Simulation summary

Task: estimate the HSE06 result for the Si self-interstitial neighboring a substitutional Zn atom (Si(i)–Zn(Si)) in diamond cubic Si (remark: Zn_Si–Si_i(+1) has rearranged away from the named sites).
Answer: magnetic moment (q = +1) 1 Bohr magnetons

Q: What does HSE06 give for Al on In's site next to W on In's site in bixbyite In2O3 (space group Ia-3)?
A: The magnetic moment (q = +3) is 0 Bohr magnetons.

Task: estimate the HSE06 result for an O atom occupying a N lattice site neighboring a Cd atom occupying a Ga lattice site (ON–CdGa) in wurtzite GaN (space group P63mc, hexagonal).
Answer: magnetic moment (q = 0) 0 Bohr magnetons

Q: What does HSE06 give for interstitial H in MgO (space group Fm-3m)?
A: The magnetic moment (q = +1) is 0 Bohr magnetons and the magnetic moment (q = -1) is 0 Bohr magnetons.

Task: estimate the HSE06 result for an Y atom occupying a Zr lattice site neighboring a Nb atom occupying a Zr lattice site (YZr–NbZr) in m-ZrO2.
Answer: magnetic moment (q = +1) 1 Bohr magnetons, magnetic moment (q = 0) 0 Bohr magnetons, magnetic moment (q = -1) 1 Bohr magnetons and magnetic moment (q = -2) 2 Bohr magnetons

Q: What does HSE06 give for a vacant Ga site neighboring a Zn atom occupying a Ga lattice site (VGa–ZnGa) in cubic GaP (remark: Zn_Ga–v_Ga(-1) can rearrange into a lower defect; the host may rearrange around Zn_Ga–v_Ga(-1); Zn_Ga–v_Ga can rearrange into a lower defect)?
A: The magnetic moment (q = -1) is 1 Bohr magnetons.

Q: What does HSE06 give for C on Ge's site next to C on Ge's site in diamond-cubic Ge (space group Fd-3m)?
A: The magnetic moment (q = 0) is 0 Bohr magnetons, the magnetic moment (q = -1) is 1 Bohr magnetons and the magnetic moment (q = -3) is 1 Bohr magnetons.

Q: What does HSE06 give for a C atom occupying an O lattice site neighboring a C atom occupying an Al lattice site (CO–CAl) in corundum (Al2O3) (remark: the host may rearrange around C_Al–C_O(+4); a level of C_Al–C_O may be missing)?
A: The magnetic moment (q = +4) is 1 Bohr magnetons.

Q: What does HSE06 give for the O self-interstitial neighboring a Ti atom occupying a Hf lattice site (O(i)–Ti(Hf)) in ferroelectric orthorhombic HfO2 (remark: Ti_Hf–O_i(-6) may not be converged)?
A: The magnetic moment (q = -6) is 2 Bohr magnetons.

Q: What does HSE06 give for F on O's site next to W on In's site in InGaZnO4 (space group P2/m) (an ordered alloy) (remark: F_O–W_In(+4) may not be converged)?
A: The magnetic moment (q = +4) is 0 Bohr magnetons.

Task: estimate the HSE06 result for an O atom occupying an As lattice site neighboring an O atom occupying an As lattice site (OAs–OAs) in B3 AlAs (remark: the host may rearrange around O_As–O_As(-2)).
Answer: magnetic moment (q = -2) 0 Bohr magnetons

Task: estimate the HSE06 result for a Ca atom occupying an Al lattice site neighboring a C atom occupying a N lattice site (CaAl–CN) in wurtzite AlN (space group P63mc, hexagonal).
Answer: magnetic moment (q = 0) 0 Bohr magnetons, magnetic moment (q = -1) 1 Bohr magnetons and magnetic moment (q = -2) 0 Bohr magnetons

Q: What does HSE06 give for a vacant Sb site (VSb) in zincblende GaSb (remark: v_Sb can rearrange into a lower defect)?
A: The magnetic moment (q = +1) is 0 Bohr magnetons.

Q: What does HSE06 give for a P atom occupying a Si lattice site neighboring a Mg atom occupying a Si lattice site (PSi–MgSi) in quartz (SiO2) (space group P3221, trigonal)?
A: The magnetic moment (q = 0) is 1 Bohr magnetons.

Task: estimate the HSE06 result for a Ge atom occupying a Si lattice site neighboring a Ge atom occupying a Si lattice site (GeSi–GeSi) in beta-Si3N4.
Answer: magnetic moment (q = 0) 0 Bohr magnetons and magnetic moment (q = -2) 0 Bohr magnetons

Task: estimate the HSE06 result for a vacant P site neighboring a Sn atom occupying an In lattice site (VP–SnIn) in zincblende InP.
Answer: magnetic moment (q = +2) 0 Bohr magnetons and magnetic moment (q = 0) 0 Bohr magnetons